First-principles data

Calculations on Ti5SbP2 (I4/mcm, tetragonal) with r²SCAN yield a formation energy of -1.06 eV per atom.
With BEEF-vdW, we obtain for ScLuSi2O7 (C2, monoclinic) a formation energy of -3.25 eV per atom.
Calculations on Zn3Ir4Si (I4/mmm, tetragonal) with vdW-DF-cx yield a formation energy of -0.44 eV per atom.
With GGA-PBEsol, we obtain for TiCaCl6 (R-3, rhombohedral) a formation energy of -1.88 eV per atom.